We ran r²SCAN+rVV10 on VTeSe4 (C2/m) and found that its logarithmic volume derivative of the magnetic moment is 0.23 and its bulk modulus of elasticity is 27.2 GPa.